Simulation summary

Task: estimate the r²SCAN result for the (100) surface of ZrRhGe (Pnma) (ending in Zr over Rh).
Answer: surface energy 2.17 J/m²

Measurements on RhTi (phase not stated) find a Debye temperature of 383 K (calorimetric).
Q: What does LDA give for L10 RhTi?
A: The longitudinal speed of sound is 5.82 km/s, the transverse speed of sound is 2.52 km/s and the Debye temperature is 351 K.